Q: What does DFT-HSE06 give for Ti4Si3Ge (space group Cmmm)?
A: The unit cell volume is 236.3 Å³ and the number of atoms in the cell is 16.

Task: estimate the PET-OMAD-S (machine-learned potential) result for monoclinic Al₅GaN₅As (space group Cm).
Answer: unit cell volume (Z = 2) 290.2 Å³

Task: estimate the MACE-MPA-0 (machine-learned potential) result for orthorhombic TiTeO₄ (space group Cmmm).
Answer: unit cell volume 150.7 Å³ and number of atoms in the cell 12

Task: estimate the DFT-PBE result for rock-salt HfN (space group Fm-3m).
Answer: unit cell volume (8 atoms) 93.73 Å³ and volume per atom 11.72 Å³

Q: What does RPBE give for YB6 (space group Pm-3m)?
A: The unit cell volume (7 atoms) is 70.21 Å³.

Task: estimate the DFT-PBEsol result for orthorhombic Sn₅C₄O (space group Immm).
Answer: unit cell volume 274.5 Å³, number of formula units Z 2 and volume per atom 13.72 Å³

Q: What does DFT-PBE give for AlCr₂B₂ MAB phase?
A: The unit cell volume is 94.65 Å³ and the number of formula units Z is 2.

Task: estimate the DFT-r2SCAN result for hexagonal Cu₄NaKTe₄ (space group P6₃/mmc).
Answer: unit cell volume 498.8 Å³ and number of formula units Z 2

Task: estimate the MACE-MPA-0 (machine-learned potential) result for monoclinic La₂InScSe₆ (space group Pm).
Answer: unit cell volume 285.4 Å³, number of atoms in the cell 10 and volume per atom 28.54 Å³

Q: What does DFT-r2SCAN give for tetragonal CuTi₃ (space group P4/mmm)?
A: The unit cell volume (4 atoms) is 62.75 Å³.

Task: estimate the PET-OMat-S (machine-learned potential) result for monoclinic Ga₂Te₃ (space group Cc).
Answer: unit cell volume 662.1 Å³ and number of atoms in the cell 20

Q: What does DFT-PBEsol give for hexagonal InPtZr (space group P6₃/mmc)?
A: The unit cell volume (Z = 2) is 113.8 Å³ and the volume per atom is 18.97 Å³.

Q: What does MACE-MPA-0 (machine-learned potential) give for rhombohedral B₅PAs₃Sb (space group R3m)?
A: The unit cell volume (hexagonal axes, 30 atoms) is 429.9 Å³.

Q: What does DFT-r2SCAN give for AlB2-type MnB₂?
A: The unit cell volume is 23.73 Å³ and the number of atoms in the cell is 3.

Task: estimate the MACE-MPA-0 (machine-learned potential) result for monoclinic Mn₂CrTe₃ (space group C2/m).
Answer: unit cell volume (Z = 4) 567.0 Å³

Task: estimate the DFT-PBEsol result for orthorhombic AgZnAu₄Cd₂Ba₂ (space group C222).
Answer: unit cell volume (20 atoms) 474.9 Å³ and volume per atom 23.74 Å³

Q: What does DFT-r2SCAN give for monoclinic MoW₃GeSi₇ (space group Cm)?
A: The unit cell volume is 326.9 Å³, the number of formula units Z is 2 and the volume per atom is 13.62 Å³.

Task: estimate the DFT-r2SCAN result for hexagonal AlZr₅Sb₃ (space group P6₃/mcm).
Answer: unit cell volume 382.1 Å³ and number of formula units Z 2

Task: estimate the DFT-r2SCAN result for rhombohedral IrInO (space group R3̄).
Answer: unit cell volume (hexagonal axes, Z = 72) 3236 Å³

Task: estimate the SevenNet-l3i5+D3(BJ) (machine-learned potential) result for orthorhombic ZnSiO₃ (space group Pnc2).
Answer: unit cell volume 176.0 Å³ and number of formula units Z 4

Task: estimate the r2SCAN+D3(BJ) result for 1T-TiSSe (space group P3m1).
Answer: unit cell volume 61.25 Å³, number of formula units Z 1 and volume per atom 20.42 Å³

Q: What does rev-vdW-DF2 give for HfSn2S2Se4 (space group P3m1)?
A: The unit cell volume (Z = 1) is 222.3 Å³ and the volume per atom is 24.70 Å³.

Q: What does AM05 give for tetragonal Cd₂Rh (space group P4/mmm)?
A: The unit cell volume (3 atoms) is 61.00 Å³ and the volume per atom is 20.33 Å³.

Task: estimate the DFT-PBE result for BaPbO3 (space group Imma).
Answer: unit cell volume (20 atoms) 328.7 Å³

Task: estimate the PET-OMAD-S (machine-learned potential) result for CuInTe2 (space group I-42d).
Answer: unit cell volume (16 atoms) 475.9 Å³

Q: What does r2SCAN+rVV10 give for trigonal WTa₂S₂Se₄ (space group P3m1)?
A: The unit cell volume (Z = 1) is 193.1 Å³ and the volume per atom is 21.46 Å³.

Q: What does DFT-r2SCAN give for tetragonal InNaTe₂ (space group I4̄2d)?
A: The unit cell volume is 613.8 Å³, the number of atoms in the cell is 16 and the volume per atom is 38.36 Å³.

Q: What does rVV10 give for chalcopyrite GaCuTe₂?
A: The unit cell volume is 460.8 Å³ and the number of atoms in the cell is 16.

Q: What does r2SCAN+SOC give for rhombohedral Ir₂V₆TiZr₃ (space group R3m)?
A: The unit cell volume (hexagonal axes) is 579.4 Å³, the number of formula units Z is 3 and the volume per atom is 16.10 Å³.

Q: What does r2SCAN+D3(BJ)-ATM give for RhAsSe (space group P213)?
A: The unit cell volume is 210.5 Å³, the number of formula units Z is 4 and the volume per atom is 17.54 Å³.

Task: estimate the DFT-PBEsol result for SrCaPd2O6 (space group Amm2).
Answer: unit cell volume (20 atoms) 231.3 Å³ and volume per atom 11.56 Å³

Q: What does rev-vdW-DF2 give for BaCu2Bi4 (space group Cmmm)?
A: The unit cell volume (Z = 2) is 395.2 Å³ and the volume per atom is 28.23 Å³.